compound, symmetry, method, bandgap calculated with spin–orbit coupling (SOC) [eV]
Ba3Ga2Sb4, "C2/m, #12", DFT-HSE06, 0.00
TlFeCrS3, "P2_1/m, #11", DFT-r2SCAN, 0.00